Simulation summary

BiCl5Hg4S2 (P21) / r2SCAN+rVV10 / elastic constant C46 -0.3 GPa